First-principles data

DFT-r2SCAN run on MnRhZn4 (space group Immm) finished: maximum spin moment within an atomic sphere = 3.94 Bohr magnetons